According to PBEsol+DMFT, ScVAu4 [P4/mmm] has a maximum dynamically screened moment of a d shell in the paramagnetic state of 2.382 μB and a max. instantaneous d moment of 2.859 μB.

According to PBEsol+DMFT, Ni5Co2Ru3 [R-3m, No. 166] has a maximum dynamically screened moment of a d shell in the paramagnetic state of 0.666 μB, a max. instantaneous d moment of 1.617 μB and a mass enhancement factor of 1.670.